DFT results

With PET-OMat-S (machine-learned potential), we obtain for SrAlInSnO$_6$ (R3) a volume of the conventional unit cell (hexagonal axes) of 446.8 Å³, a number of formula units Z of 3 and a volume per atom of 14.89 Å³. With GGA-PBEsol, we obtain for KLaNbRuO6 (F-43m) a volume of the conventional unit cell of 490.3 Å³ and a number of atoms in the cell of 40.